{"compound": "tungsten cobalt boride (WCo₂B₄)", "space_group": "Immm, No. 71", "method": "BEEF-vdW", "unit-cell volume (Z = 2) [Å³]": 116.2}
{"compound": "magnesium nickel boride (Mg₂Ni₃B)", "space_group": "R-3m, No. 166", "method": "DFT-r2SCAN", "unit cell volume (hexagonal axes) [Å³]": 207.0, "number of formula units Z": 3}
{"compound": "ordered Ga₀.₂₅Al₀.₇₅", "space_group": "Cmmm, No. 65", "method": "MACE-MPA-0 (machine-learned potential)", "unit cell volume [Å³]": 134.5, "number of atoms in the cell": 8}
{"compound": "ZrWC2", "space_group": "P-6m2", "method": "PET-OMAD-S (machine-learned potential)", "volume of the conventional unit cell [Å³]": 44.84, "number of formula units Z": 1}
{"compound": "Al₄PAs₃", "space_group": "Amm2, No. 38", "method": "GFN1-xTB (tight binding)", "unit cell volume [Å³]": 344.6, "number of formula units Z": 2}
{"compound": "niobium indium nitride (Nb₃InN)", "space_group": "Cmcm, No. 63", "method": "DFT-r2SCAN", "unit-cell volume (20 atoms) [Å³]": 320.2}
{"compound": "intermetallic AuBi", "space_group": "Pmma, No. 51", "method": "r²SCAN+rVV10", "unit cell volume (Z = 4) [Å³]": 196.7}
{"compound": "silver tin telluride (Ag₂SnTe₃)", "space_group": "Imm2, No. 44", "method": "r²SCAN+rVV10", "volume of the conventional unit cell [Å³]": 395.0, "number of formula units Z": 2, "volume per atom [Å³]": 32.92}
{"compound": "intermetallic LiZn", "space_group": "R-3m, No. 166", "method": "DFT-PBEsol", "cell volume (hexagonal axes, Z = 3) [Å³]": 85.91}
{"compound": "Sc₂Ti₂SbAs", "space_group": "I4mm, No. 107", "method": "DFT-r2SCAN", "volume of the unit cell [Å³]": 233.6, "number of formula units Z": 2}
{"compound": "Eu₃HgSTe₃", "space_group": "R3m, No. 160", "method": "CHGNet 0.3.0 (machine-learned potential)", "volume of the unit cell (hexagonal axes, Z = 3) [Å³]": 751.1}
{"compound": "aluminum yttrium oxide (AlYO₃)", "space_group": "R-3, No. 148", "method": "DFT-r2SCAN", "unit cell volume (hexagonal axes, 30 atoms) [Å³]": 337.6}
{"compound": "cobalt palladium phosphide (CoPdP)", "space_group": "P4/nmm, No. 129", "method": "MACE-MPA-0 (machine-learned potential)", "unit-cell volume (Z = 2) [Å³]": 76.00, "volume per atom [Å³]": 12.67}
{"compound": "Hf2Au3Li", "space_group": "P4mm", "method": "MACE-MPA-0 (machine-learned potential)", "unit cell volume (6 atoms) [Å³]": 108.9, "volume per atom [Å³]": 18.14}
{"compound": "lead mercury tin telluride (Pb₄Hg₂SnTe₇)", "space_group": "R3m, No. 160", "method": "DFT-r2SCAN", "volume of the conventional unit cell (hexagonal axes) [Å³]": 1366, "number of formula units Z": 3, "volume per atom [Å³]": 32.53}
{"compound": "ordered W₀.₅Mo₀.₅S₀.₇₅Se₁.₂₅", "space_group": "P3m1, No. 156", "method": "PBE+D3(BJ)", "unit-cell volume (12 atoms) [Å³]": 225.9, "volume per atom [Å³]": 18.83}
{"compound": "MgBe2As2", "space_group": "P-3m1", "method": "r²SCAN+rVV10", "volume of the conventional unit cell (5 atoms) [Å³]": 78.85}
{"compound": "AlSbO₄", "space_group": "Cmmm, No. 65", "method": "DFT-HSE06", "unit cell volume [Å³]": 121.8, "number of atoms in the cell": 12}
{"compound": "yttrium iridium oxide (Y₂IrO₆)", "space_group": "P2₁/c, No. 14", "method": "DFT-r2SCAN", "unit cell volume [Å³]": 234.5, "number of formula units Z": 2}
{"compound": "sodium zinc chloride (Na₂ZnCl₄)", "space_group": "Cmmm, No. 65", "method": "PET-OMat-S+D3(BJ) (machine-learned potential)", "volume of the conventional unit cell (Z = 2) [Å³]": 325.1}
{"compound": "TlH₃Cu₂S₂O₁₀", "space_group": "C2/m, No. 12", "method": "SevenNet-0 (machine-learned potential)", "unit cell volume (36 atoms) [Å³]": 422.7, "volume per atom [Å³]": 11.74}
{"compound": "lutetium palladium sulfide (LuPd₃S₄)", "space_group": "Pm-3n, No. 223", "method": "DFT-PBE", "unit cell volume (16 atoms) [Å³]": 297.0, "volume per atom [Å³]": 18.56}
{"compound": "intermetallic Ti₆FeCo₃Zn₂", "space_group": "I4mm, No. 107", "method": "PET-OMat-S (machine-learned potential)", "cell volume V [Å³]": 334.7, "number of formula units Z": 2, "volume per atom [Å³]": 13.95}
{"compound": "aluminum fluoride (AlF₃)", "space_group": "Cmcm, No. 63", "method": "DFT-r2SCAN", "volume of the conventional unit cell (48 atoms) [Å³]": 585.6, "volume per atom [Å³]": 12.20}
{"compound": "zinc-blende AlP", "method": "rSCAN", "volume of the unit cell (Z = 4) [Å³]": 163.9, "volume per atom [Å³]": 20.49}
{"compound": "ordered Sn₀.₅Ge₀.₅S", "space_group": "Cm, No. 8", "method": "DFT-PBEsol", "unit cell volume [Å³]": 170.8, "number of atoms in the cell": 8, "volume per atom [Å³]": 21.35}
{"compound": "W8Ge", "space_group": "R-3", "method": "DFT-r2SCAN", "volume of the unit cell (hexagonal axes) [Å³]": 423.9, "number of formula units Z": 3, "volume per atom [Å³]": 15.70}
{"compound": "Sc2Au4Cu2B", "space_group": "I4/mmm", "method": "DFT-PBEsol", "unit cell volume (Z = 2) [Å³]": 281.4}
{"compound": "potassium titanium oxide (K₂TiO₃)", "space_group": "Cmc2₁, No. 36", "method": "r²SCAN+rVV10", "unit cell volume [Å³]": 449.3, "number of formula units Z": 4}
{"compound": "NaAg2BiCl6", "space_group": "C2/m", "method": "r²SCAN+rVV10", "conventional cell volume (20 atoms) [Å³]": 502.4, "volume per atom [Å³]": 25.12}
{"compound": "calcium iridium zinc germanide (Ca₂Ir₄ZnGe₃)", "space_group": "P-4m2, No. 115", "method": "TM", "unit cell volume [Å³]": 176.1, "number of formula units Z": 1}
{"compound": "intermetallic LaLi₅", "space_group": "F-43m, No. 216", "method": "r²SCAN+SOC", "cell volume [Å³]": 566.5, "number of atoms in the cell": 24}